Computed values

| Formula | Symmetry | Theory | Remark | Result |
|---|---|---|---|---|
| hexagonal MgKP₃O₉ | P6̄c2, no. 188 | r2SCAN | signs depend on the cell's orientation | electronic contribution to the Pockels coefficient r22 0.17 pm/V |
| hexagonal MgK₆O₄ | P6₃mc, no. 186 | r2SCAN | signs depend on the cell's orientation | electronic contribution to the Pockels coefficient r33 1.05 pm/V; electronic contribution to the Pockels coefficient r13 0.05 pm/V; electronic contribution to the Pockels coefficient r51 0.05 pm/V |
| tetragonal In₂ZnTe₄ | P4̄2m, no. 111 | r²SCAN and r²SCAN+rVV10 | signs depend on the cell's orientation | electronic contribution to the Pockels coefficient r41 -5.15 pm/V; electronic contribution to the Pockels coefficient r63 -5.21 pm/V |
| monoclinic VBiO₄ | C2, no. 5 | r2SCAN | signs depend on the cell's orientation | electronic contribution to the Pockels coefficient r43 1.85 pm/V; electronic contribution to the Pockels coefficient r41 0.38 pm/V; electronic contribution to the Pockels coefficient r22 0.76 pm/V; electronic contribution to the Pockels coefficient r32 1.55 pm/V; electronic contribution to the Pockels coefficient r52 0.16 pm/V; electronic contribution to the Pockels coefficient r12 -0.83 pm/V |
| rhombohedral SrBaNF | R3m, no. 160 | r2SCAN | signs depend on the cell's orientation | electronic contribution to the Pockels coefficient r22 6.89 pm/V; electronic contribution to the Pockels coefficient r13 3.88 pm/V; electronic contribution to the Pockels coefficient r51 5.31 pm/V; electronic contribution to the Pockels coefficient r33 0.56 pm/V |
| tetragonal AlBiTeCl₄ | I4̄, no. 82 | r²SCAN and r²SCAN+rVV10 | signs depend on the cell's orientation | electronic contribution to the Pockels coefficient r13 0.48 pm/V; electronic contribution to the Pockels coefficient r51 0.49 pm/V; electronic contribution to the Pockels coefficient r41 0.12 pm/V; electronic contribution to the Pockels coefficient r63 0.12 pm/V |